Within r²SCAN, Pt9PdSb2 (P4/mmm, No. 123) is found to have a Pd 4d electron count per atom (filled states) of 9.3, an occupied Pd 4d band centre relative to E_F of -2.40 eV, a Pt 5d electron count per atom (filled states) of 9.0, an occupied Pt 5d band centre relative to E_F of -3.34 eV, a Sb 5s electron count per atom (filled states) of 1.7 and an occupied Sb 5s band centre relative to E_F of -10.20 eV.